{"compound": "Sc₁₆HfCo₂₄Ir₇", "space_group": "C2/m", "method": "DFT (r2SCAN)", "ρ [g/cm^3]": 8.71, "ΔE vs. competing phases [meV per atom]": 65, "atomisation energy per atom [eV atom⁻¹]": 5.32, "electronic density of states at the Fermi level N(E_F) [per eV per atom]": 0.65}
{"compound": "Nb/Si(001) Schottky contact", "lab value": "Nb on Si: Schottky barrier for electrons = 0.59 eV (n-type; contact is a silicide of the listed metal), Schottky barrier for holes = 0.41 eV (p-type Si)", "method": "r2SCAN with HSE06 band edges", "Schottky barrier Φ_n [eV]": 0.30, "Schottky barrier Φ_p [eV]": 0.82}
{"compound": "HgIn₂Se₃", "space_group": "C2/m", "method": "MPB, on r2SCAN+rVV10 with the gap of HSE06", "lower wavelength bound of a waveguide's anomalous-dispersion regime [nm]": 982}
{"compound": "lanthanum oxyorthosilicate (La₂SiO₅)", "space_group": "I4₁/amd", "method": "DFT (r2SCAN)", "remark": "doubtful", "hole conductivity effective mass (directional harmonic mean) [m0]": 3.175}
{"compound": "RbPaCl5", "space_group": "C2/c", "method": "r2SCAN+rVV10", "total magnetic moment per atom [μ_B/atom]": 0.00}
{"compound": "La₆PaO₁₂", "space_group": "R3̄", "method": "DFT (r2SCAN)", "saturation magnetization [T]": 0.036, "degree of spin polarisation at the Fermi energy [%]": -96}
{"compound": "Hf₃Pt₃Sb₄", "space_group": "I4̄3d", "method": "DFT (r2SCAN)", "B/G": 2.65, "v_l [km s⁻¹]": 4.08, "shear wave velocity [km s⁻¹]": 2.04, "Debye sound velocity v_D [km s⁻¹]": 2.29, "Debye temperature T_D [K]": 248, "κ_ph,min [W m-1 K-1]": 0.60}
{"compound": "MoCo₂Si₃", "space_group": "R3m", "method": "DFT (r2SCAN)", "volume [Å³ per atom]": 13.3}
{"compound": "Zr2Os3Sb2", "space_group": "R3m", "method": "DFT (r2SCAN)", "total magnetic moment per atom [μ_B/atom]": 0.00}
{"compound": "Cd3Mg3Se2Te4", "space_group": "Cm", "method": "MACE-MPA-0 (machine-learned potential)", "formation energy from the elements [eV atom⁻¹]": -0.76}
{"compound": "Li₅NBr₂", "space_group": "Immm", "system": "under 8 GPa", "method": "DFT (r2SCAN)", "remark": "without LO-TO splitting", "ω_max(Γ) [cm^-1]": 789}
{"compound": "La2PtGa", "space_group": "P21/m", "method": "DFT (r2SCAN)", "K_0 [GPa]": 65}
{"compound": "Ni₂Pt", "space_group": "Immm", "method": "DFT (r2SCAN)", "EFG V_zz (Ni) [×10²¹ V/m²]": -0.61, "absolute value of eQV_zz/h at the nickel nucleus [MHz]": 2.39, "highest ν_NQR(Ni) [MHz]": 1.21}
{"compound": "NdCu4Au", "space_group": "F-43m", "method": "DFT (r2SCAN)", "remark": "metallic, and in good metals electrons carry most of the heat", "B/G": 3.37, "v_l [km s⁻¹]": 3.99, "shear wave velocity [km s⁻¹]": 1.84, "Debye sound velocity v_D [km s⁻¹]": 2.08, "Debye temperature T_D [K]": 249, "κ_ph,min [W m-1 K-1]": 0.69}
{"compound": "312 MAX phase Ti₃C₂Ge", "system": "biaxially strained by -0.8% in the (0001) plane", "method": "DFT (r2SCAN)", "out-of-plane strain normal to (0001) [%]": 0.434}
{"compound": "Ca5Te4Se", "space_group": "Immm", "method": "r2SCAN+rVV10", "energy above hull (E_hull) [meV per atom]": 17, "atomisation energy per atom [eV atom⁻¹]": 4.37, "ρ [g/cm^3]": 4.27, "DFT+SOC formation energy [eV atom⁻¹]": -1.984}